Simulation summary

Formula	Symmetry	Case	Theory	Remark	Result
tetragonal Al1 Ni6 Zr1	#123	-	MACE-MPA-0 (machine-learned potential)	-	atomic volume 12 A^3/atom
HgP2	Pna21	-	DFT-HSE06	-	calculated smallest direct band-gap energy E<sub>g</sub>,dir 2.10 eV
monoclinic Cu1 La1 Te2	#10	(001)-oriented surface	r2SCAN+rVV10	-	surface energy γ 0.3 J m⁻²
tetragonal Cs4 Pt1 Te1	#123	-	r2SCAN shifted to the HSE06 gap + spin-orbit coupling	-	long-wavelength index of refraction 2.08; ε<sub>∞</sub> 4.33; 589 nm refractive index 2.33; Δn (long-wavelength limit) 0.003; optical anisotropy Δn (589 nm) 0.027; threshold energy for direct absorption of 1 per micrometer 2.14 eV
tetragonal Ca3 Ga2 O6	#139	(001)-oriented surface, O termination above Ca	DFT-r2SCAN	-	Δz of surface O (positive away from the slab center) 0.03 Å
rock-salt magnesium oxide	-	boron-for-magnesium substitution paired with a gallium-for-magnesium substitution (B<sub>Mg</sub>–Ga<sub>Mg</sub>)	DFT-r2SCAN	B_Mg–Ga_Mg(-2) has rearranged away from the named sites	binding energy of the complex for (B<sub>Mg</sub>–Ga<sub>Mg</sub>)′′ formed from B<sub>Mg</sub>′ + Ga<sub>Mg</sub>′ (energy cost of separating the pair) 1.47 eV
monoclinic As1 Cu1 Fe1 O6	#15	temp. 600 K	r2SCAN+U	-	a-axis phonon thermal conductivity κ<sub>ph</sub> 6.6 W/m-K; κ<sub>ph</sub> ∥ b 6.0 W/m-K; lattice thermal conductivity along [001] 3.5 W/m-K
half-Heusler TiPdGe	-	(110) in-plane biaxial strain of +1.5%, no out-of-plane cell relaxation	PET-OMat-S (machine-learned potential)	-	frequency of the lowest Γ-point optical mode (negative values denote imaginary frequencies) 189.2 cm-1
W3MoSe2Te6	P3m1	neutral Se vacancy (site 1 of 2), 36-atom cell, from the pure elements	r2SCAN+rVV10	-	formation enthalpy 4.0 eV
triclinic Ag3 Al4 Zn4	#2	-	DFT-r2SCAN	-	real part ε<sub>1</sub> of the complex permittivity for 633 nm light -28; imaginary dielectric function ε<sub>2</sub>(633 nm) 18
tetragonal Ag3 La1 Mg2	#123	-	DFT-r2SCAN	-	Fermi-level DOS projected onto La 5d orbitals (per eV per La atom) 1.36; Fermi-level DOS projected onto La 4f orbitals (per eV per La atom) 0.15; Fermi-level DOS projected onto Ag 4d orbitals (per eV per Ag atom) 0.039
monoclinic Ag1 Au1 S1	#11	-	DFT-r2SCAN	-	total magnetic moment per atom 0.0 Bohr magnetons per atom